Calculated properties

compound; theory; remark; result
CuAu(101)/CaMoO₄(001) stack; r²SCAN+rVV10; this method failed a lab check: a work of adhesion's change between two substrates; "W_sep 0.50 J/m^2; work of adhesion (capped at twice the metal surface energy) 0.50 J/m^2; wetting angle θ 130 degrees"
Pnma BaCu2S2(100) on Pnma SrCaGe(001); r²SCAN+rVV10; -; "W_sep 1.51 J/m^2; minimum distance across the interface d_min 2.33 Å"